Calculated properties

When ZrFeAs2 (#129) is calculated with DFT-r2SCAN, the volume is 16.9 Å³/atom.

When a substitutional Hf impurity at the Tl site in Na2TlFeO4 (#10) (site fraction 1/4) is calculated with PBEsol+U (remark: doubtful: the moment doesn't fit the electron count, so bands are partly filled on this k-mesh), the total spin magnetic moment of the cell is 0.889 μB and the largest local spin magnetic moment μ_spin is 4.246 μB.

We ran DFT-r2SCAN on Sc4Rh12P (#229) and found that its imaginary part of the dielectric constant due to interband transitions at 3 eV is 21 and its imaginary part of the dielectric constant due to interband transitions at 5 eV is 7.6.

We ran DFT-HSE06 on Rb12PuO7 (#148) and found that its calculated Eg is 0.00 eV.

When K4NaU3O12 (Im-3m) is calculated with DFT-r2SCAN, the per-atom electron population of the occupied K(3p) states is 6.0, the centre of gravity of the occupied K 3p states with respect to the Fermi energy is -11.96 eV, the per-atom electron population of the occupied U(6d) states is 1.7, the centre of gravity of the occupied U 6d states with respect to the Fermi energy is -3.15 eV, the per-atom electron population of the occupied U(5f) states is 2.5 and the centre of gravity of the occupied U 5f states with respect to the Fermi energy is -1.84 eV.

When CaAuSi (#62) is calculated with DFT-r2SCAN, the ρλ along the worst axis is 27.3 ×10⁻¹⁶ Ω m².

When Hf3NiRh2Al3 (#189) is calculated with DFT-r2SCAN, the mean atoms-in-molecules (AIM) basin volume for Hf is 13.8 Å3, the mean atoms-in-molecules (AIM) basin volume for Ni is 24.4 Å3, the mean atoms-in-molecules (AIM) basin volume for Rh is 25.4 Å3 and the mean atoms-in-molecules (AIM) basin volume for Al is 10.1 Å3.

We ran HSE12s on Na2TlPSe4 (I-42m) (remark: doubtful) and found that its hole conductivity effective mass (directional harmonic mean) is 0.693 m₀.

When Hf2O(AsO4)2 (#12) is calculated with DFT-r2SCAN, the C11 is 130 GPa, the C12 is 66.5 GPa, the C13 is 22.3 GPa, the C22 is 338 GPa, the C23 is 49.8 GPa and the C33 is 138 GPa.

When Ta2WAl (#123) is calculated with WC, the calculated Eg is 0.00 eV.

When LaNiZnAl (#160) is calculated with DFT-r2SCAN, the ρλ along the worst axis is 17.7 ×10⁻¹⁶ Ω m².

When Zr4Ni2In5 (#10) is calculated with DFT-r2SCAN, the mean atoms-in-molecules (AIM) charge on Zr is 1.34 e, the mean atoms-in-molecules (AIM) charge on Ni is -1.30 e and the mean atoms-in-molecules (AIM) charge on In is -0.55 e.